DFT results

r²SCAN run on tetragonal AgLi2TaTe4 [P-42m] finished: cell volume (Z = 1) = 254.6 Å³
PET-OMAD-S (machine-learned potential) run on willemite-II Si3N4 [I-43d] finished: cell volume V = 269.4 Å³, number of formula units Z = 4
PET-OMat-S (machine-learned potential) run on tetragonal Nb2Se6Zn [P42/mnm] finished: conventional cell volume = 434.9 Å³, number of atoms in the cell = 18
PET-MAD-S 1.6 (machine-learned potential) run on hexagonal FrLuTe2 [P63/mmc] finished: unit cell volume = 310.6 Å³, number of formula units Z = 2
r²SCAN run on rhombohedral GeSe finished: unit cell volume (hexagonal axes) = 141.2 Å³, number of atoms in the cell = 6
LDA run on SrCaPdGa [Amm2] finished: unit cell volume (8 atoms) = 202.1 Å³
r²SCAN run on cubic Cs2KP [F-43m] finished: conventional cell volume = 603.8 Å³, number of formula units Z = 4
PET-MAD (a learned potential that was trained on r2SCAN), at its own relaxed structure and not DFT's run on monoclinic HKO [P21/c] finished: unit cell volume (Z = 4) = 163.6 Å³, volume per atom = 13.63 Å³
r²SCAN run on SnSi2Ge3 [C2/m] finished: conventional cell volume (Z = 4) = 569.9 Å³
r²SCAN run on Sc6As5Se [C2/m] finished: volume of the unit cell (24 atoms) = 491.5 Å³
rVV10 run on InPbCrF6 [P3] finished: cell volume (9 atoms) = 136.3 Å³, volume per atom = 15.15 Å³
r²SCAN run on CdPbSTe [Pmm2] finished: cell volume V (4 atoms) = 121.1 Å³
HSEsol run on LiAl3GeSb2 [Imm2] finished: cell volume V = 335.4 Å³, number of formula units Z = 2
LDA run on Cd3Hg2S2Te3 [Imm2] finished: conventional cell volume = 587.1 Å³, number of formula units Z = 2
r2SCAN+rVV10 run on rhombohedral AsBrCa2 [R-3m] finished: unit cell volume (hexagonal axes) = 333.7 Å³, number of formula units Z = 3
PET-OMAD-S (machine-learned potential) run on dhcp Ag finished: unit-cell volume = 66.48 Å³, number of atoms in the cell = 4